Computed values

Formula & Symmetry & Theory & Remark & Magnetic moment [μB/formula unit] \\
\hline
Ba1 Br3 Cs1 & Cmcm & r2SCAN+rVV10 & - & 0.00 \\
B6 Cs1 Hf2 & Pbcm & r2SCAN & - & 0.00 \\
Bi1 Li1 Mn2 O4 & P4/nmm & r2SCAN & - & 0.00 \\
Cd2 Mn1 O4 & I4$_{1}$/amd & r2SCAN+U & - & 3.00 \\
Au1 F6 Ir1 & P$\bar{1}$ & r2SCAN & - & 2.0 \\
Cu2 Ru1 & Fm$\bar{3}$m & PBE & another spin order may be lower & 1.71 \\
F1 Ni1 O3 Se1 & P2$_{1}$/c & r2SCAN & another spin order may be lower & 1.00 \\
N7 Ti8 & Fm$\bar{3}$m & r2SCAN & - & 0.00 \\
Hg1 Mn1 Pd1 & P2$_{1}$/m & r2SCAN & - & 0.00 \\
Co1 Ta1 & R$\bar{3}$m & r2SCAN & - & 0.2 \\
H3 N1 Ti4 & R$\bar{3}$m & r2SCAN & - & 0.00 \\
Al1 Be4 Cu1 O6 & R$\bar{3}$m & r2SCAN+U & - & 0.00 \\